DFT results

Cs3Pr2Se6Y (space group C2/m) by r2SCAN+rVV10 => splitting of the top two valence bands 0.00 eV
GaInSSe (space group P63mc), [1-100]–[0001] shear strain: +2.25% by HSE06+D3 (remark: without LO-TO splitting) => highest optical phonon frequency at Γ 317 cm^-1
F5MnV (space group C2/c) by r2SCAN+U => net magnetization 1.00 μ_B/atom
Se8Ta3V (space group R-3m) by r2SCAN+rVV10 => formation energy per atom -0.92 eV per atom
ordered Cd0.5Zn0.5Te (space group R3m) by r2SCAN shifted to the HSE06 gap + spin-orbit coupling => ordinary index no at 589 nm (E ⊥ c) 3.00, refractive index for 589 nm light polarised parallel to the c-axis 3.07
(111)-oriented Na2NiO4Ti surface (space group P2/m) by r²SCAN => surface energy per unit area 0.68 J m-2
Mg4AgGa5 (space group P4/mmm), (110) surface, 8.5 Å film by r²SCAN => vacuum work function 3.92 eV
Ni4O8Zn (space group R-3m) by GW (G0W0@HSE06) => computed VBM–CBM gap 1.64 eV
LiO6OsY2 (space group P21/c) by r²SCAN => θCW -115 K
LiSe2Ti (space group R-3m) by r²SCAN => net magnetization 0.25 μ_B/atom
Sc2IrCo (space group Fm-3m) by r²SCAN => average DOS within approximately ±0.4 eV of the Fermi level 0.380 states/eV per atom, spin polarization around the Fermi energy -2.98 %, largest atomic spin magnetic moment 1.283 Bohr magnetons
Cl2MgP2Si2 (space group R3m) by HSE06 => computed Eg^dir 2.90 eV
Hf2S (space group P63/mmc), Y(Hf) defect, 1 out of 16 by HSE06 => average DOS within approximately ±0.4 eV of the Fermi level 0.267 states/eV per atom
Hg2La (space group P6/mmm) by r²SCAN => bulk modulus 57 GPa
Ga4NiRuY2 (space group Amm2), Ru(Ni)^{×} defect, 32-atom host supercell, chemical potentials taken from the elemental phases by GGA-PBEsol => E_f 0.61 eV
O9P3V (space group P212121) by r2SCAN+U => on-site magnetic moment m_V 1.56 Bohr magnetons